orthorhombic Ba3GeS3O2 (space group Cmm2, no. 35)
functional: PBEsol+D3
remark: doubtful: the cell and its end members may not have kept one structure
enthalpy of mixing ΔH_mix from the P-43m end members Ba3GeO5 and Ba3GeS5: 15.14 meV/atom